[r²SCAN+D3(BJ)] CdCaF2Cl2 (P2/m, monoclinic): average distance between Cd and its 7 nearest neighbours = 2.493 Å, average distance between Ca and its 7 nearest neighbours = 2.501 Å